Q: What does PBEsol+DMFT at 600 K with a fixed double counting give for orthorhombic La2Co4Cu5Ag (Cmmm)?
A: The magnetic-ion share of the DMFT DOS at the gap edge where that share is smaller (0 if gapless or if a wide band sets the gap) is 0.00 %.

Task: estimate the MS1 result for chalcopyrite BeSiP2.
Answer: cell volume per atom 16.7 Å3/atom

Task: estimate the r²SCAN result for the (101) facet of harmunite (calcium ferrite).
Answer: γ_surf 1.24 J/m2

Task: estimate the r²SCAN result for tetragonal LaY3B24 (P4/mmm).
Answer: ε″ (interband, 0.5 eV) 9.8, ε″ (interband, 0.75 eV) 2.5, ε″ (interband, 1 eV) 1.3, ε″ (interband, 1.25 eV) 0.88, ε″ (interband, 1.5 eV) 0.68 and ε″ (interband, 2 eV) 0.78

Q: What does r2SCAN+rVV10 shifted to the HSE06 gap give for Ba2GeSe2S2 (P21/m)?
A: The theoretical onset energy in excess of the band gap E_g is 0.09 eV, the 589 nm absorption coefficient due to k-conserving transitions is 0.00 per μm and the η_max of an ideal 0.5 μm thick solar cell (direct transitions only) is 7.8 %.

Task: estimate the r2SCAN+D3(BJ)-ATM result for tetragonal CaCd2GeSi (I4mm).
Answer: near-Fermi-level density of states (DOS, window half-width ≈ 0.2 eV) 0.378 states/eV per atom

Task: estimate the r2SCAN+rVV10 result for InGeSe (R-3m).
Answer: theoretical electronic band gap of an unsupported layer 1.19 eV

Task: estimate the r2SCAN+rVV10 result for monoclinic Cs2YUSe4 (P2/m).
Answer: ΔH_f -1.83 eV/atom